Computed values

## ThGe2 (space group Cmcm)
r2SCAN meta-GGA results
hyperbolic bandwidth: 0.00 eV
metric chroma (C*): 1
L*: 77
color coordinate a*: 0.00
colour coordinate b*: 1
smallest eigenvalue of the plasma frequency tensor: 2.00 eV